At the PBE level, Rb5Au3 (#156) (remark: doubtful) shows a cell volume of 461.4 Å³, a number of formula units Z of 1 and a volume per atom of 57.67 Å³.